Formula	Symmetry	System	Theory	Remark	Result
La2YMg3Ir2Pt	Amm2, no. 38	-	r2SCAN meta-GGA	-	La 5d partial density of states at the Fermi level per eV per La atom 0.77; La 4f partial density of states at the Fermi level per eV per La atom 0.083; Y 4d partial density of states at the Fermi level per eV per Y atom 0.70; Ir 5d partial density of states at the Fermi level per eV per Ir atom 0.27; Pt 5d partial density of states at the Fermi level per eV per Pt atom 0.11
AuHg4	I4/m, no. 87	-	r2SCAN meta-GGA	doubtful	unit-cell edge length a 6.549 angstrom
2H-CrS2	P63/mmc	-	r²SCAN+rVV10 shifted to the HSE06 gap	-	n∞ 4.07; high-frequency dielectric constant 16.5; refractive index n (λ = 589 nm) 4.58; birefringence in the long-wavelength limit 1.521; refractive-index anisotropy at 589 nm 1.899; direct absorption onset at α = 1 μm⁻¹ 1.08 eV
InNbO4	C2/m	Sn on In's site, in the growth that favours it most	r²SCAN with HSE06 band edges	further charges may be stable	defect formation enthalpy with the Fermi energy at midgap -0.53 eV
(10-10)-oriented Sr2NH surface	R-3m, no. 166	5.4 Å film	TASK	-	surface electron affinity 0.68 eV
ZrCuPdAl	F-43m, no. 216	-	DFT (PBEsol)	-	bulk modulus B0 154 GPa
Hf3Rh6Zn2Ga	Immm, no. 71	at 5 GPa	DFT (PBEsol)	-	lowest q = 0 optical phonon frequency ν_opt (minus sign if imaginary) 86.26 cm-1
ZnBe3Te4	I-42m	-	r2SCAN meta-GGA	-	net magnetization 0.00 μB/atom
Ti2OF5	Imm2, no. 44	-	r²SCAN+U	-	saturation magnetisation μ_0M_s 0.10 T
CsPb2MnCl8	P-1, no. 2	-	r²SCAN+U+rVV10	-	maximum local spin magnetic moment μ_spin within a sphere 3.76 μ_B
La2CoCrO6	P21/c, no. 14	at 300 K	r²SCAN+U	-	cubic-to-harmonic force ratio in percent at classical thermal displacements 15; Γ_4ph as a percentage of Γ_total for heat-carrying phonons 8; Wigner coherence term as a percentage of total κL 9
InAlMoO6	P42nm, no. 102	at 300 K	r2SCAN meta-GGA	-	single-grain lattice thermal conductivity κl (a axis, 100 nm grain) 6.0 W m⁻¹ K⁻¹; intragrain lattice thermal conductivity along b for a grain size of 100 nm 6.0 W m⁻¹ K⁻¹; lattice thermal conductivity along the c axis within a single 100 nm grain 4.2 W m⁻¹ K⁻¹
CdZn2S3	Cc, no. 9	interstitial H	HSE06 hybrid DFT	-	(+1/-1) level relative to the valence band maximum 2.12 eV; (+1/-1) level's depth below the conduction band minimum 0.70 eV
ZrCuSiP	P4/nmm, no. 129	-	r²SCAN with spin–orbit coupling	The undoped crystal's own electrons and holes change the coefficient by 10 μV/K or more up to 10²¹ per cm³ at 300 K, up to 10²¹ at 600 K and up to 10²¹ at 900 K, and the second set's often at heavier doping and lower temperature too. Those values, of which some even have their sign reversed, hang on the overlap, and on giving electrons and holes the same relaxation time. r2SCAN can close a real gap. HSE06 gives these bands no gap	intrinsic a-axis thermopower at 600 K -15 μV K⁻¹; intrinsic a-axis thermopower at 900 K -19 μV K⁻¹; Sc (undoped, 600 K) -4 μV K⁻¹; Sc (undoped, 900 K) -4 μV K⁻¹
Co2Ni5Ir	Immm, no. 71	-	r2SCAN meta-GGA	-	saturation magnetisation μ_0M_s 1.06 T; Fermi-level spin polarization -62 %
hexagonal PdTe(10-10) on an orthorhombic Fe3Al2Si4(010) substrate	-	-	r²SCAN+rVV10	-	work of separation W_sep 2.43 J/m²; shortest interfacial contact distance 2.44 angstrom; work function of the film minus that of the substrate 0.90 eV
Na2Cu2TeO6	C2/m, no. 12	-	r2SCAN meta-GGA	-	E_hull 0.0 meV/atom; E_coh 3.94 eV/atom; density 4.88 g/cc; formation energy per atom including spin-orbit coupling -1.274 eV/atom
HfRu/Ge(001) stack	-	-	r2SCAN meta-GGA	-	specific interfacial energy 1.16 J/m²
K5AgO2Se	P4/mmm, no. 123	-	r²SCAN+rVV10	-	number of electrons in occupied 4p states per Se atom 5.3; barycentre of the filled part of the Se 4p band referenced to the valence band edge Ev -0.93 eV
La3Si2O8F	C2/c, no. 15	-	r2SCAN meta-GGA	-	46 component of the elastic stiffness tensor in Voigt notation 1.5 GPa
SrHCl	P4/nmm	-	r²SCAN+U, at the ground state's structure	-	estimated energy separation from the Ce³⁺ 5d state to the conduction band minimum 0.83 eV
Sr3YSn12	P4/mmm, no. 123	-	r2SCAN meta-GGA	-	Sr 4d partial density of states at the Fermi level per eV per Sr atom 0.26; Y 4d partial density of states at the Fermi level per eV per Y atom 0.50; Sn 5s partial density of states at the Fermi level per eV per Sn atom 0.049; Sn 5p partial density of states at the Fermi level per eV per Sn atom 0.36
cubic ZrB12(100) on a hexagonal AlN(11-20) substrate	-	-	r²SCAN+rVV10	-	shortest interfacial contact distance 1.51 angstrom; interface dipole barrier 0.875 eV
tetragonal NaTaO3	-	-	r2SCAN meta-GGA	-	in-plane (ab) electron effective mass 0.64 m₀; electron effective mass along c 0.30 m₀